Simulation summary

| compound | space group | functional | unit cell volume [Å³] | number of formula units Z | volume per atom [Å³] |
|---|---|---|---|---|---|
| BaMg2 | P63/mmc | r2SCAN meta-GGA | 405.4 | 4 | 33.78 |